First-principles data

r²SCAN gives AlKICl3 (space group #62) a cell volume V of 801.4 Å³ and a number of atoms in the cell of 24.
HSE06+D3 predicts that YHBrI (space group #164) has a unit cell volume of 198.3 Å³, a number of atoms in the cell of 8 and a volume per atom of 24.79 Å³.
MACE-MPA-0+D3(BJ) (machine-learned potential) predicts that HfPtSe4 (space group P2/m) has a cell volume of 136.3 Å³ and a number of atoms in the cell of 6.
PBEsol gives Hg2Mg3SSe4 (space group #160) a unit cell volume (hexagonal axes) of 794.7 Å³ and a number of formula units Z of 3.
PET-MAD-S 1.6 (machine-learned potential) predicts that In2Au4Sr (space group #139) has a conventional cell volume (14 atoms) of 301.8 Å³.
r²SCAN predicts that KHBPO5 (space group #1) has a cell volume (Z = 1) of 101.0 Å³.
HSE06 gives Sc4Te3Se3 (space group #5) a unit-cell volume of 545.1 Å³ and a number of formula units Z of 2.
r2SCANh predicts that Be3N2 (space group P63/mmc) has a unit cell volume of 67.40 Å³, a number of formula units Z of 2 and a volume per atom of 6.740 Å³.
r²SCAN predicts that GeSi3O8 (space group C2/m) has a volume of the unit cell of 196.0 Å³ and a number of formula units Z of 2.
PET-OMat-S (machine-learned potential) gives InRhZrMg (space group #216) a conventional cell volume of 302.8 Å³ and a number of formula units Z of 4.
r²SCAN predicts that Pt2TaSe3Te3 (space group #8) has a unit cell volume of 478.0 Å³ and a number of formula units Z of 2.
r²SCAN gives TaZrSb (space group #139) a unit cell volume (Z = 4) of 253.0 Å³.
SG4 predicts that ZrSc2N (space group #71) has a volume of the conventional unit cell of 142.7 Å³, a number of formula units Z of 2 and a volume per atom of 17.83 Å³.
PET-OMat-S+D3(BJ) (machine-learned potential) gives Al2InP3 (space group #156) a unit-cell volume of 131.3 Å³ and a number of formula units Z of 1.
r2SCAN+rVV10 predicts that Pd2Te3 (space group R-3m) has a volume of the unit cell (hexagonal axes, Z = 3) of 346.6 Å³.
r2SCAN+rVV10 gives GaZn3NaSe5 (space group #198) a unit cell volume of 903.2 Å³ and a number of atoms in the cell of 40.
PBE predicts that Ta3HfC4 (space group #47) has a volume of the conventional unit cell (Z = 1) of 91.94 Å³.
r²SCAN gives Bi6OsO12 (space group #148) a unit-cell volume (hexagonal axes) of 861.9 Å³ and a number of atoms in the cell of 57.
PBE gives Al2InBP4 (space group #156) a cell volume (8 atoms) of 158.9 Å³ and a volume per atom of 19.87 Å³.
r²SCAN predicts that tetragonal potassium tetrahydridoborate has a volume of the conventional unit cell of 143.5 Å³ and a number of formula units Z of 2.
HSE06+D3 predicts that C14H10N4O4 (space group P-1) has a unit cell volume of 336.7 Å³ and a number of atoms in the cell of 32.
SevenNet-0 (machine-learned potential) gives CrCdSSe (space group #160) (remark: doubtful: it relaxed to a cell whose proportions differ from the given one's by over 8%) a volume of the conventional unit cell (hexagonal axes) of 241.8 Å³ and a number of formula units Z of 3.
r²SCAN predicts that cubic zirconium(IV) oxide has a cell volume V (12 atoms) of 131.9 Å³.
PBEsol predicts that Co3Ni (space group Pmmn) has a volume of the unit cell (Z = 2) of 82.99 Å³.
r²SCAN gives AgMgCa (space group #62) a unit-cell volume (Z = 4) of 297.8 Å³ and a volume per atom of 24.82 Å³.
MS2 gives Fe4LaSb12 (space group #204) a unit cell volume (Z = 2) of 753.8 Å³.
PET-OMat-S (machine-learned potential) predicts that Ni3PtCoFe3 (space group #25) has a volume of the conventional unit cell of 94.79 Å³, a number of atoms in the cell of 8 and a volume per atom of 11.85 Å³.
r2SCAN+rVV10 gives Cs2AgYBr6 (space group I4/m) a volume of the unit cell of 692.6 Å³ and a number of formula units Z of 2.
SevenNet-0 (machine-learned potential) gives CoCu2SiTe4 (space group #121) (remark: not the ground state) a unit cell volume of 414.4 Å³, a number of atoms in the cell of 16 and a volume per atom of 25.90 Å³.
r²SCAN gives SnO2 (space group C2221) a unit-cell volume (24 atoms) of 546.6 Å³.
r²SCAN predicts that ZnAgSH (space group #166) has a conventional cell volume (hexagonal axes, Z = 6) of 371.3 Å³.
r2SCAN+rVV10 predicts that Ni4HfAs4 (space group #83) has a volume of the conventional unit cell of 264.8 Å³ and a number of formula units Z of 2.